First-principles data

Compound, Symmetry, Case, Method, Remark, Result
orthorhombic Ca3IrAg2, Cmmm, -, r2SCAN, -, total DOS at the Fermi energy calculated with SOC 0.37 per eV per atom
orthorhombic Ti12SnSb3(122), Pmmm, -, r2SCAN, -, E_surf 1.59 J/m2
CsNaWBr6, P-31c, -, r2SCAN+U+rVV10, -, shortest W–Br distance 2.56 Å; shortest Na–Br distance 2.90 Å; shortest Cs–Br distance 3.56 Å
triclinic C4H7Al3FN2O12P3, P-1, -, r2SCAN+rVV10, -, average Bader volume of Al 3.4 Å^3; average Bader volume of C 10.6 Å^3; average Bader volume of P 2.7 Å^3; average Bader volume of O 17.7 Å^3; average Bader volume of N 13.3 Å^3; average Bader volume of H 5.7 Å^3
trigonal HfTiVN3, P3m1, "(0001) biaxial strain, ε = +1.6%", r2SCAN, -, softest optical mode frequency at q = 0 (negative if unstable) 129.4 cm^-1
rhombohedral Co7H(0001), R-3m, another termination, r2SCAN, -, E_surf 1.20 J/m2
triclinic Na2Cd3(P2O7)2, P-1, hole carriers, HSE06+SOC, "The holes are so heavy that they may hop rather than move in bands, which the calculation assumes", absolute Seebeck coefficient S(T = 600 K) at doping level N = 1e+18 cm⁻³ 778 μV K⁻¹; absolute Seebeck coefficient S(T = 600 K) at doping level N = 1e+19 cm⁻³ 580 μV K⁻¹; absolute Seebeck coefficient S(T = 600 K) at doping level N = 1e+20 cm⁻³ 382 μV K⁻¹; absolute Seebeck coefficient S(T = 600 K) at doping level N = 1e+21 cm⁻³ 187 μV K⁻¹
monoclinic Cu3Ag, C2/m, -, r2SCAN, -, plasma frequency 8.38 eV; root-mean-square Fermi velocity 11.2 ×10⁵ m/s; interconnect figure of merit ρλ 7.96 ×10⁻¹⁶ Ω m²; lowest free-carrier plasma energy 8.15 eV; largest intraband plasma frequency 8.52 eV; ρ0λ along the best axis 7.49 ×10⁻¹⁶ Ω m²
Al2SSe2, P-3m1, -, r2SCAN+D3(BJ), -, ρ 3.948 g/cm3; nearest-neighbor distance averaged over all atoms 2.462 Å; a 3.594 Å; mean Al-site bond distance (CN = 6) 2.535 Å
orthorhombic Ca2Zn3Al, Fmmm, -, r2SCAN, -, nearest-neighbour Zn–Zn distance 2.59 Å; shortest Zn–Al distance 2.60 Å; shortest Ca–Zn distance 3.17 Å
trigonal Cs3Ag2MnCl8, P-3m1, -, r2SCAN+U+rVV10, -, 3p-projected electron count per Cl site in the occupied bands 5.6; occupied Cl 3p band center relative to the Fermi level -2.32 eV
monoclinic Sc3Se4(001), C2/m, terminated by Se over Sc, r2SCAN, -, Δz of surface Se (positive away from the slab center) -0.02 Å
tetragonal AgGa3As2Se2, P-4m2, -, optB88-vdW, -, softest optical mode frequency at q = 0 (negative if unstable) -63.30 cm^-1
tetragonal Zr2Ru, I4/mmm, -, r2SCAN, -, ε2 at 0.5 eV excluding the intraband (Drude) term 79; ε2 at 0.75 eV excluding the intraband (Drude) term 46; ε2 at 1 eV excluding the intraband (Drude) term 25; ε2 at 1.25 eV excluding the intraband (Drude) term 20; ε2 at 1.5 eV excluding the intraband (Drude) term 20; ε2 at 2 eV excluding the intraband (Drude) term 25
monoclinic Y2AgZn2, C2/m, -, r2SCAN, -, C11 94.5 GPa; C12 59.4 GPa; C13 52.3 GPa; C22 116 GPa; C23 49.8 GPa; C33 105 GPa
orthorhombic Ba2SrIn3, Cmmm, -, r2SCAN, -, plasma frequency 3.93 eV; root-mean-square Fermi velocity 6.35 ×10⁵ m/s; interconnect figure of merit ρλ 21.2 ×10⁻¹⁶ Ω m²; lowest free-carrier plasma energy 3.06 eV; largest intraband plasma frequency 4.40 eV; ρ0λ along the best axis 16.5 ×10⁻¹⁶ Ω m²
orthorhombic K2LiCdBr5, Cmc2_1, -, r2SCAN+rVV10, -, E above hull 9 meV atom⁻¹; energy of cohesion 2.98 eV per atom; ρ 3.78 g/cm3
cubic HfTiCoCu, F-43m, -, r2SCAN, -, 5d-projected electron count per Hf site in the occupied bands 3.3; occupied Hf 5d band center relative to the Fermi level -2.48 eV; 3d-projected electron count per Ti site in the occupied bands 2.9; occupied Ti 3d band center relative to the Fermi level -1.88 eV; 3d-projected electron count per Co site in the occupied bands 7.7; occupied Co 3d band center relative to the Fermi level -2.60 eV
trigonal SbSe, P-3m1, -, r2SCAN+rVV10, -, relative change in cell parameter a (%) for a relative volume change of 1% 0.09; Δc/c (%) per 1% ΔV/V 0.82
monoclinic Rh2TeSCl2, Cm, -, r2SCAN+rVV10, -, hole effective mass at 16° from the a axis 0.87 mₑ; hole mass along the b-axis 3.3 mₑ; mh* (16° from c*) 4.2 mₑ
cubic YbPt2, Fd-3m, -, r2SCAN, -, zz component of the Yb electric-field-gradient tensor in its principal axis system 0.00 ×10²¹ V/m²
Sc2MnCo2, Immm, -, r2SCAN, -, unscreened plasma energy of the conduction electrons 3.57 eV; smallest principal value of unscreened ħω_p 3.25 eV; energy of the lowest plasmon mode 13.45 eV; solar absorptance of an opaque sample 43 %; visible light transmittance of a 10 nm film 20 %; energy width ΔE of the hyperbolic window 0.00 eV
"InxGa1−xAs (x = 0.625)–InAs1−xPx (x = 0.4375) heterointerface, coherently strained to (001)-oriented InP", -, -, HSE06+SOC, -, CBO (InAs0.5625P0.4375 relative to In0.625Ga0.375As) 0.112 eV; VBO (In0.625Ga0.375As relative to InAs0.5625P0.4375) 0.119 eV; calculated energy gap of In0.625Ga0.375As 0.536 eV; calculated energy gap of InAs0.5625P0.4375 0.767 eV
orthorhombic CrThS3, Pnma, -, HSE06, -, calculated minimum direct band gap 2.16 eV
rhombohedral Ge6Si3C, R3m, -, PBEsol, -, heat of formation 0.27 eV per atom
monoclinic Pd4AuCuSn4, Pm, -, r2SCAN+SOC, -, "near-Fermi-level density of states (DOS, window half-width ≈ 0.2 eV) 0.323 states/eV per atom"
"melt-quenched amorphous Al2O3-P2O5-SiO2-B2O3 (19.8 mol% SiO2, 12.6 mol% P2O5 and 6.3 mol% B2O3, balance Al2O3)", -, -, r2SCAN+rVV10, a learned potential made the glass, mass density 2.781 g/cm3; Young's modulus 102.703 GPa; mean coordination of the cations 4.244; avg. bond length 1.724 Å; formation energy -3.001 eV per atom
orthorhombic MgGaCrS4, Imma, evaluated at temperature T = 600 K, r2SCAN, -, lattice thermal conductivity 3.4 W/(m K); phonon thermal conductivity of the isotopically pure crystal 3.4 W/(m K); κ_lat (grain size 100 nm) 2.3 W/(m K); lattice thermal diffusivity αL 1.6 mm²/s; CV/V 2.09 MJ/(m³ K); anharmonic phonon line width in % of frequency (heat-capacity-weighted average) 3.5
Y12Co6Ga, Im-3, -, r2SCAN, -, calculated band gap Eg 0.00 eV
trigonal In2Se3 (indium(III) selenide), P-3m1, -, r2SCAN+SOC, "The undoped crystal's own electrons and holes change the coefficient by 10 μV/K or more up to 10¹⁸ per cm³ at 300 K, up to 10²⁰ at 600 K and up to 10²⁰ at 900 K, and the second set's often at heavier doping and lower temperature too. Those values, of which some even have their sign reversed, hang on the gap, and on giving electrons and holes the same relaxation time. r2SCAN usually makes a gap too narrow. HSE06 gives these bands a gap of 0.60 eV", equilibrium electron-hole pair density of the undoped crystal at 300 K 1.8e+17 cm^-3; equilibrium electron-hole pair density of the undoped crystal at 600 K 8.6e+18 cm^-3; equilibrium electron-hole pair density of the undoped crystal at 900 K 3.9e+19 cm^-3
orthorhombic Ta3WMo8, Immm, -, r2SCAN, -, V/N 16.2 Å³ per atom
tetragonal Ra5Sb2O2, P4/mmm, -, r2SCAN+rVV10, -, elastic shear modulus 15 GPa; Young's modulus 40 GPa